When YPt9Al2 [P4/mmm, #123] is calculated with r2SCAN, the convex hull distance ΔE_hull is 23 meV per atom, the cohesive energy is 6.02 eV/atom, the total density of states (TDOS) at E_F is 0.62 per eV per atom, the Sommerfeld parameter γ from the bare DOS at E_F is 17.5 mJ/(mol K²), the theoretical density is 16.89 g cm⁻³ and the formation energy with SOC is -0.786 eV/atom. We ran r2SCAN+rVV10 on Tl5AmS4 [C2/m, #12] and found that its convex hull distance ΔE_hull is 24 meV per atom, its cohesive energy is 3.48 eV/atom, its total density of states (TDOS) at E_F is 0.20 per eV per atom, its Sommerfeld parameter γ from the bare DOS at E_F is 4.6 mJ/(mol K²), its theoretical density is 8.09 g cm⁻³ and its formation energy with SOC is -0.762 eV/atom. We ran r2SCAN+rVV10 on ZrO2-La2O3 glass (molar ratio 96.4:3.6) (remark: a learned potential made the glass) and found that its vibrational entropy (300 K) is 2.29 k_B per atom and its ZPVE is 67.1 meV per atom. When CoAg [R-3m] (at 6 GPa) is calculated with PBEsol+DMFT, the electronic specific heat coefficient is 72.92 mJ/(mol K²). We ran r2SCAN on Y2Sc2Sn2C [I4/mmm, #139] and found that its convex hull distance ΔE_hull is 0.0 meV per atom, its cohesive energy is 5.31 eV/atom, its total density of states (TDOS) at E_F is 0.04 per eV per atom, its Sommerfeld parameter γ from the bare DOS at E_F is 0.70 mJ/(mol K²), its theoretical density is 5.32 g cm⁻³ and its formation energy with SOC is -0.967 eV/atom. We ran PET-OMAD-S (machine-learned potential) on In2SnTe [I-42d] and found that its min. optical phonon freq. at Γ (imag. as negative) is 33.22 cm-1, its mean linear thermal expansivity at 300 K is 5.812 10⁻⁶/K, its Grüneisen constant γ at 300 K is 0.535, its constant-pressure heat capacity (Cp) at 300 K is 97.44 J/(mol K) and its third-law entropy at 298.15 K is 190.56 J/(mol K). We ran PBEsol+DMFT on RuGeSi [P4/nmm, #129] and found that its electronic specific heat coefficient is 2.367 mJ/(mol K²). When Li4SrCaSi2O8 [Pbcm, #57] is calculated with r2SCAN, the entropy of lattice vibrations at 50 K is 10 J/(mol K), the entropy of lattice vibrations at 100 K is 48 J/(mol K), the entropy of lattice vibrations at 200 K is 149 J/(mol K), the entropy of lattice vibrations at 298 K is 245 J/(mol K), the entropy of lattice vibrations at 600 K is 469 J/(mol K) and the entropy of lattice vibrations at 1000 K is 658 J/(mol K).